Calculated properties

Ru2Mo3Nb4 in P-3m1, no. 164 by r2SCAN+rVV10 → cell volume V (9 atoms) 144.4 Å³
Cu2Sb2Te5 in P-3m1, no. 164 by PBE+D3(BJ) → cell volume V 229.5 Å³, number of atoms in the cell 9
Y6AsSe5 in C2/m, no. 12 by PET-OMAD-S (machine-learned potential) → volume of the conventional unit cell 555.5 Å³, number of formula units Z 2
Mg4KSb3 in R-3m, no. 166 by r2SCAN+D4 → unit cell volume (hexagonal axes) 722.2 Å³, number of atoms in the cell 24